Computed values

crystal; space group; case; theory; result
HfAl8; I4/mmm; -; HISS; density of states N(E) averaged over approximately EF ± 0.2 eV 0.389 states/eV per atom
orthorhombic Ba2Sn; Pnma; vacancy on the Ba sublattice, 4c site (0.02, 0.25, 0.18), most favorable growth conditions for this defect; r²SCAN with HSE06 band edges; "E_form at the VBM (q = +2) 2.23 eV; E_form at the VBM (q = 0) 1.73 eV; E_form at the VBM (q = -1) 1.74 eV; E_form at the VBM (q = -2) 1.76 eV"
tetragonal Ba3Si4; P4_2/mnm; -; r2SCAN meta-GGA; "elastic compliance sum S11 + S12 at 0 K 19.7 1/TPa; elastic compliance constant s13 at T = 0 K -9.36 1/TPa; elastic compliance constant s33 at T = 0 K 26.7 1/TPa"
trigonal PtSeS; P3m1; conduction-band electrons; HSE06 with spin–orbit coupling; "thermopower S with 1e+18 carriers/cm³ at 900 K -214 μV K⁻¹; thermopower S with 1e+19 carriers/cm³ at 900 K -444 μV K⁻¹; thermopower S with 1e+20 carriers/cm³ at 900 K -347 μV K⁻¹; thermopower S with 1e+21 carriers/cm³ at 900 K -175 μV K⁻¹"